Computed values

| Compound | Symmetry | Theory | Result |
|---|---|---|---|
| C7H17Br2MnNO4 | P21 | r²SCAN+rVV10 | mean N Bader volume 10.4 Å3; mean H Bader volume 5.6 Å3; mean Mn Bader volume 10.7 Å3; mean C Bader volume 8.0 Å3; mean O Bader volume 14.4 Å3; mean Br Bader volume 38.6 Å3 |
| MnCrB | #12 | r2SCAN | mean Cr Bader volume 9.6 Å3; mean Mn Bader volume 10.1 Å3; mean B Bader volume 8.7 Å3 |